Calculated properties

Crystal & Symmetry & System & Functional & Result \\
\hline
LiMgNaSi & #216 & - & DFT (r2SCAN) & energy above hull 49 meV/atom; cohesive energy 2.40 eV/atom; density 1.89 g/cm³ \\
O8PbZr3 & #121 & - & DFT (r2SCAN) & formation energy -3.00 eV/atom \\
Sr6TeSe5 & C2/m & - & r²SCAN+rVV10 & volume 31.5 Å³/atom \\
YbAcS3 & Cmcm & - & r²SCAN shifted to the HSE06 gap & refractive index at 589 nm (along a) 2.85; refractive index at 589 nm (along b) 3.81; refractive index at 589 nm (along c) 3.02 \\
CeKSe4Si & #4 & - & r²SCAN+rVV10 & site moments (Ce) 1.01 μB \\
hafnium disulfide & #194 & Li interstitial defect (Li_{i}) & hybrid DFT (HSE06) & transition level above valence band (+1/0) 1.85 eV; transition level below conduction band (+1/0) 0.03 eV \\
NaGaSe2 & I4/mcm & - & DFT (PBEsol) & formation energy -0.83 eV/atom \\
Eu5Nb4O15 & #164 & - & DFT (r2SCAN) & electrons per atom (filled shells, Eu 5d) 0.8; band centre from the Fermi level (filled shells, Eu 5d) -5.65 eV; electrons per atom (filled shells, Eu 4f) 6.7; band centre from the Fermi level (filled shells, Eu 4f) -0.19 eV; electrons per atom (filled shells, Nb 4d) 2.6; band centre from the Fermi level (filled shells, Nb 4d) -6.67 eV \\
AgBr4CeI & #12 & - & r²SCAN+rVV10 & energy above hull 140 meV/atom; cohesive energy 3.36 eV/atom; density 4.59 g/cm³; formation energy with spin-orbit coupling -1.233 eV/atom \\
Al3GaP7Sc3 & #160 & - & GW (G0W0 from PBEsol) & computed band gap 2.16 eV \\
CuSi & Pm-3m & - & hybrid DFT (HSE06) & density of states within about 0.2 eV of the Fermi level 0.310 states/eV per atom; mean Fermi velocity 14.39 10⁵ m/s \\
Ce2Hf2O5S2 & #139 & - & DFT (r2SCAN) & other spins edge below the valence band top 2.04 eV; other spins edge above the conduction band bottom 0.17 eV \\
anatase (titanium dioxide) & - & H-H pair (H_{i}–H_{i}) & hybrid DFT (HSE06) & binding energy (positive if they attract) (Fermi level at the host's own trapped hole's level) 0.00 eV; binding energy (positive if they attract) (Fermi level at mid-gap) 0.00 eV; binding energy (positive if they attract) (Fermi level at the conduction band's bottom) 0.00 eV; binding energy (positive if they attract) (between neutral defects) 0.00 eV \\
BeCdSi2As4 & I-4 & - & DFT (r2SCAN) & rms displacement along one axis at 0 K (Be) 0.071 Å; rms displacement along one axis at 0 K (Cd) 0.042 Å; rms displacement along one axis at 0 K (Si) 0.048 Å; rms displacement along one axis at 0 K (As) 0.040 Å \\
ZrCuSn & P63/mmc & - & DFT (r2SCAN) & computed band gap with spin-orbit coupling 0.00 eV \\
MgNbGa2 & P4/mmm & - & DFT (r2SCAN) & bulk modulus 109 GPa \\